First-principles data

Calculations on F incorporated on the S sublattice in tin(IV) sulfide in Fd-3m, No. 227 (in the growth that favours it most) with r2SCAN with HSE06 band edges (remark: further charges may be stable) yield a charge-state +1 formation energy (E_F at the VB maximum) of -1.12 eV and a charge-state -1 formation energy (E_F at the VB maximum) of 3.01 eV.
With r2SCAN meta-GGA, we obtain for LaScAu4In2 in R-3m, No. 166 an imaginary part of the interband dielectric function at 0.5 eV of 87, an imaginary part of the interband dielectric function at 0.75 eV of 55, an imaginary part of the interband dielectric function at 1 eV of 47, an imaginary part of the interband dielectric function at 1.25 eV of 35, an imaginary part of the interband dielectric function at 1.5 eV of 24 and an imaginary part of the interband dielectric function at 2 eV of 12.
With r2SCAN+D3(BJ), we obtain for Li incorporated on the Zn sublattice (site 3 of 3) in MgZn3S3Te in Pm, No. 6 (8.33% Li) (remark: doubtful) a total spin moment m_s of the cell of 0.333 μB and a largest atomic spin magnetic moment of 0.066 μB.
Calculations on PbTiO2 in P4/mmm with r2SCAN+U+rVV10 yield a V/N of 15.3 Å3/atom.
With r2SCAN+U, we obtain for Li2Cr2B4O9(OH)3 in Pc, No. 7 a theoretical smallest direct gap of 1.04 eV.
With r2SCAN meta-GGA, we obtain for Pr5Co2B6 in R-3m, No. 166 an average interband ε₂ between 800 and 2500 nm of 23.
With HSE06 hybrid DFT, we obtain for Ti3Co2Ga3 in P-62m a bulk modulus B of 157 GPa.
Calculations on the TaTcTe4 bilayer with r2SCAN+rVV10 yield a normal traction–separation stiffness of 39.8 GPa/nm, a k_s of 19.8 GPa/nm and an interlayer distance between facing atomic planes of 2.83 angstrom.
Calculations on K2PbSnGeTe4 in Cm, No. 8 with CAM-B3LYP yield a theoretical bandgap energy of 3.88 eV.
Calculations on P vacancy in Be2GeSiP4 in I-4 with r2SCAN with HSE06 band edges yield a donor level (+/0) above E_v of 0.84 eV, a donor level (+/0) below E_c of 0.73 eV, an acceptor level (0/-) above E_v of 1.45 eV and an acceptor level (0/-) below E_c of 0.13 eV.
With HSE06 hybrid DFT, we obtain for an O vacancy next to a H interstitial in rutile germania a metastable triple donor level (3+/2+) above E_v of 2.50 eV and a metastable triple donor level (3+/2+) below E_c of 1.24 eV.
Calculations on dipotassium tellurate in I4/mmm, No. 139 (no spin) with r2SCAN meta-GGA yield a ρ_calc of 4.30 g/cc and a cohesive energy E_c of 3.73 eV atom⁻¹.
Calculations on the (001) surface of ScTiSi in P4/nmm (7.2 Å film) with r2SCAN+rVV10 (remark: doubtful: it includes the strain energy of another functional's geometry) yield a surface energy σ of 1.21 J/m².
With r2SCAN meta-GGA, we obtain for a (1 0 0) slab of Ti3WB4 in Pm, No. 6 (outermost layer TiB, subsurface Ti and, on the other side, outermost layer B, subsurface Ti and W) a mean E_surf of 3.24 J/m² and a tensile surface stress averaged over both faces and all in-plane directions of 1.3 N/m.
Calculations on YAgGa2Al in I-4m2, No. 119 with r2SCAN meta-GGA yield a V/N of 18.9 Å3/atom.
Calculations on N incorporated on the O sublattice next to a Mg vacancy in magnesia in Fm-3m, No. 225 with HSE06 hybrid DFT (remark: N_O–v_Mg can rearrange into a lower defect) yield a total spin moment for q = +1 of 2 μB, a total spin moment for q = -1 of 2 μB, a total spin moment for q = -2 of 1 μB and a total spin moment for q = -3 of 0 μB.